Calculated properties

Q: What does r2SCAN give for Ti$_{2}$Pt$_{2}$In [P4/mbm, tetragonal]?
A: The n(In 5p) per atom summed over filled states is 2.5 and the mean energy of the filled indium 5p states measured from the Fermi level is -3.50 eV.

Q: What does r2SCAN+D3(BJ) give for CCl$_{2}$F$_{3}$I [Cmce, orthorhombic] (+2.4% uniaxial strain along [001], other dimensions held) (remark: doubtful)?
A: The electron effective mass m* is 3.13 m_e.

Task: estimate the r2SCAN+rVV10 result for TlUH2Br8 [P-1].
Answer: energy above the convex hull 10 meV atom⁻¹, atomisation energy per atom 3.03 eV/atom, theoretical density 4.65 g/cc and ΔE$_{f}$ with SOC -0.952 eV/atom

Task: estimate the r2SCAN result for KLiSn [I4/mmm, tetragonal].
Answer: average Bader volume of K 26.8 Å^3, average Bader volume of Li 4.6 Å^3 and average Bader volume of Sn 67.2 Å^3

Task: estimate the r2SCAN result for Sc$_{5}$Rh [C2/m, monoclinic].
Answer: computed energy band gap 0.0 eV

Task: estimate the r2SCAN+rVV10 result for K$_{2}$BaBiH [P4/mmm, tetragonal].
Answer: average volume per atom 32 Å³ per atom

Task: estimate the r2SCAN+rVV10 result for Ag$_{2}$ZnSiS$_{4}$(010) with a La$_{2}$SiO$_{5}$(10$\bar{1}$) overlayer.
Answer: W$_{sep}$ 0.556 J m-2, shortest nearest-neighbor distance across the interface 1.92 Å and interfacial dipole shift -0.881 eV

Task: estimate the r2SCAN+U result for Sr2MnNbO6 [I4/m].
Answer: average volume per atom 13 Å³ per atom